Simulation summary

According to r²SCAN, BaAl2As2 (R-3m) has a conventional cell volume (hexagonal axes) of 395.8 Å³, a number of formula units Z of 3 and a volume per atom of 26.39 Å³.
At the HSE level, PbAs2O6 (P-31m) shows a conventional cell volume (Z = 1) of 114.1 Å³.
According to DFT-LDA, CePdSb (P63/mmc) has a conventional cell volume of 136.5 Å³, a number of formula units Z of 2 and a volume per atom of 22.75 Å³.
According to DFT-LDA, CuAlSeS (Cc) has a conventional cell volume (Z = 4) of 306.4 Å³ and a volume per atom of 19.15 Å³.